Simulation summary

crystal & space group & theory & result \\
\hline
InZr$_{4}$Te$_{8}$ & R$\bar{3}$m, #166 & r2SCAN+rVV10 & interband part of Im ε(ω) at a photon energy of 0.5 eV 11; interband part of Im ε(ω) at a photon energy of 0.75 eV 12; interband part of Im ε(ω) at a photon energy of 1 eV 13; interband part of Im ε(ω) at a photon energy of 1.25 eV 14; interband part of Im ε(ω) at a photon energy of 1.5 eV 18; interband part of Im ε(ω) at a photon energy of 2 eV 8.0 \\
Sn6TeSe3S2 & C2/m & r2SCAN+rVV10 & interband part of Im ε(ω) at a photon energy of 3 eV 20; interband part of Im ε(ω) at a photon energy of 5 eV 7.3 \\
Sc$_{6}$Zn$_{2}$In & Immm, #71 & r²SCAN & interband part of Im ε(ω) at a photon energy of 3 eV 9.1; interband part of Im ε(ω) at a photon energy of 5 eV 6.7 \\
PrRuGe & P4/nmm & r²SCAN & interband part of Im ε(ω) at a photon energy of 3 eV 11; interband part of Im ε(ω) at a photon energy of 5 eV 9.6 \\
Ti3Ni7As4 & C2/m & r²SCAN & interband part of Im ε(ω) at a photon energy of 0.5 eV 55; interband part of Im ε(ω) at a photon energy of 0.75 eV 43; interband part of Im ε(ω) at a photon energy of 1 eV 34; interband part of Im ε(ω) at a photon energy of 1.25 eV 29; interband part of Im ε(ω) at a photon energy of 1.5 eV 27; interband part of Im ε(ω) at a photon energy of 2 eV 24 \\
Sr$_{2}$RhAu$_{3}$Sn$_{4}$ & P$\bar{4}$m2, #115 & r²SCAN & interband part of Im ε(ω) at a photon energy of 0.5 eV 44; interband part of Im ε(ω) at a photon energy of 0.75 eV 36; interband part of Im ε(ω) at a photon energy of 1 eV 38; interband part of Im ε(ω) at a photon energy of 1.25 eV 26; interband part of Im ε(ω) at a photon energy of 1.5 eV 17; interband part of Im ε(ω) at a photon energy of 2 eV 9.7 \\
Ni$_{4}$Rh$_{5}$ & I4/mmm, #139 & r²SCAN & interband part of Im ε(ω) at a photon energy of 0.5 eV 169; interband part of Im ε(ω) at a photon energy of 0.75 eV 94; interband part of Im ε(ω) at a photon energy of 1 eV 65; interband part of Im ε(ω) at a photon energy of 1.25 eV 53; interband part of Im ε(ω) at a photon energy of 1.5 eV 42; interband part of Im ε(ω) at a photon energy of 2 eV 27 \\
LiAcAgGe$_{2}$ & I$\bar{4}$m2, #119 & r²SCAN & interband part of Im ε(ω) at a photon energy of 3 eV 13; interband part of Im ε(ω) at a photon energy of 5 eV 10 \\
La$_{2}$Ag$_{2}$Ga & C2/m, #12 & r²SCAN & interband part of Im ε(ω) at a photon energy of 0.5 eV 88; interband part of Im ε(ω) at a photon energy of 0.75 eV 48; interband part of Im ε(ω) at a photon energy of 1 eV 37; interband part of Im ε(ω) at a photon energy of 1.25 eV 29; interband part of Im ε(ω) at a photon energy of 1.5 eV 22; interband part of Im ε(ω) at a photon energy of 2 eV 15 \\
SrP$_{3}$ & C2/m, #12 & r²SCAN & interband part of Im ε(ω) at a photon energy of 0.5 eV 1.0; interband part of Im ε(ω) at a photon energy of 0.75 eV 0.87; interband part of Im ε(ω) at a photon energy of 1 eV 1.0; interband part of Im ε(ω) at a photon energy of 1.25 eV 1.5; interband part of Im ε(ω) at a photon energy of 1.5 eV 2.1; interband part of Im ε(ω) at a photon energy of 2 eV 4.3 \\
NbVWMo3 & P21/m & r²SCAN & interband part of Im ε(ω) at a photon energy of 0.5 eV 67; interband part of Im ε(ω) at a photon energy of 0.75 eV 40; interband part of Im ε(ω) at a photon energy of 1 eV 38; interband part of Im ε(ω) at a photon energy of 1.25 eV 38; interband part of Im ε(ω) at a photon energy of 1.5 eV 33; interband part of Im ε(ω) at a photon energy of 2 eV 27 \\
Sc$_{2}$Pt$_{2}$Si$_{3}$ & Cmcm, #63 & r²SCAN & interband part of Im ε(ω) at a photon energy of 3 eV 15; interband part of Im ε(ω) at a photon energy of 5 eV 10 \\
Ti$_{4}$AuZnN$_{2}$ & P$\bar{6}$m2, #187 & r²SCAN & interband part of Im ε(ω) at a photon energy of 3 eV 14; interband part of Im ε(ω) at a photon energy of 5 eV 9.0 \\
Ca$_{5}$Ag$_{4}$Al & P4/mmm, #123 & r²SCAN & interband part of Im ε(ω) at a photon energy of 3 eV 6.3; interband part of Im ε(ω) at a photon energy of 5 eV 3.0 \\
Ho$_{3}$Ni$_{6}$Ga$_{2}$ & Im$\bar{3}$m, #229 & r²SCAN & interband part of Im ε(ω) at a photon energy of 3 eV 10; interband part of Im ε(ω) at a photon energy of 5 eV 6.5 \\
MgNi$_{2}$Cu$_{3}$ & P6/mmm, #191 & r²SCAN & interband part of Im ε(ω) at a photon energy of 3 eV 12; interband part of Im ε(ω) at a photon energy of 5 eV 5.4 \\